With r2SCAN+U, we obtain for Cu6 Gd1 Na1 O8 (Pm3̄, #200) (remark: without scattering by spins) a κ_ph,a (300 K, r2SCAN+U BTE) of 12.44 W/(m K), a κ_lat,b (300 K, BTE, r²SCAN+U) of 12.44 W/(m K), a phonon thermal conductivity in the c direction at 300 K from the BTE with r2SCAN+U force constants of 12.44 W/(m K), a r2SCAN+U Boltzmann-transport lattice thermal conductivity κ_l along the highest-κ direction at 300 K of 12.44 W/(m K) and a r2SCAN+U BTE mean phonon thermal conductivity at 300 K neglecting phonon-isotope scattering of 12.64 W/(m K).